DFT results

Calculations on copper metagermanate [R3c] with MACE-MPA-0 (machine-learned potential) yield a volume of the conventional unit cell (hexagonal axes, Z = 6) of 298.6 Å³ and a volume per atom of 9.953 Å³.